Computed values

formula, symmetry, method, remark, result
Ba4Bi2O, I4/mmm, HSE06, -, cell volume (14 atoms) 523.2 Å³; volume per atom 37.37 Å³
GeH2At2, C2/m, r2SCAN+rVV10, -, unit cell volume (Z = 2) 293.9 Å³
MoSSe, P-6m2, GFN1-xTB (tight binding), doubtful: it relaxed to a cell whose proportions differ from the given one's by over 8%, cell volume V 113.9 Å³; number of atoms in the cell 6; volume per atom 18.98 Å³
Sc4RhCu2Ga, R-3m, PBEsol, -, volume of the unit cell (hexagonal axes) 405.2 Å³; number of atoms in the cell 24
TlTiO(PO4), Pna21, B3LYP, -, volume of the conventional unit cell 917.8 Å³; number of formula units Z 8
TlScZrS4, C2/m, r2SCAN+rVV10, -, unit cell volume 661.6 Å³; number of formula units Z 4
RbK3Sn2I12, P1, r2SCAN, -, cell volume V (18 atoms) 777.7 Å³; volume per atom 43.20 Å³
LaIrGa, P4/nmm, r2SCAN, -, unit cell volume (Z = 2) 135.5 Å³; volume per atom 22.59 Å³
InAl3As4, P3m1, HSE06, -, volume of the unit cell (8 atoms) 193.3 Å³
PdZn, Pmmn, SCAN+rVV10, -, volume of the unit cell 55.92 Å³; number of atoms in the cell 4
Ba3Ge2N2, P21/m, r2SCAN+rVV10, -, volume of the conventional unit cell (Z = 2) 358.1 Å³
Pd3PtGe2Si2, Pm, PBEsol, -, unit-cell volume 122.2 Å³; number of atoms in the cell 8
Sb4Si3O12, I-43d, r2SCAN+rVV10, -, volume of the unit cell 1067 Å³; number of atoms in the cell 76; volume per atom 14.04 Å³
Mg2Zn, R32, PBE, -, "cell volume (hexagonal axes, 18 atoms) 355.5 Å³"
BaMoF7, P21/c, r2SCAN+U, -, cell volume V (36 atoms) 550.1 Å³
ScNbAl2Sb2, F222, PET-OMat-S (machine-learned potential), -, cell volume (24 atoms) 477.5 Å³
RbKBaSr5, Amm2, PBEsol, -, unit cell volume (16 atoms) 928.1 Å³
Li4Fe3Cr3Sb2O16, Cm, r2SCAN+U, -, volume of the unit cell 576.2 Å³; number of atoms in the cell 56
HfB2O5, Pbcn, r2SCAN, -, unit-cell volume 368.3 Å³; number of formula units Z 4
Cu2GeS3, Imm2, PBEsol, -, conventional cell volume 215.4 Å³; number of atoms in the cell 12
GeCSi4, C2221, GFN1-xTB (tight binding), -, unit-cell volume (24 atoms) 428.2 Å³
Ag2TaNbO6, P4/m, MACE-MPA-0 (machine-learned potential), -, volume of the unit cell (10 atoms) 126.8 Å³
hcp Al, -, MACE-MPA-0 (machine-learned potential), -, unit cell volume (2 atoms) 32.92 Å³; volume per atom 16.46 Å³
K2CdZnF6, Fm-3m, PBEsol, -, cell volume 598.8 Å³; number of formula units Z 4; volume per atom 14.97 Å³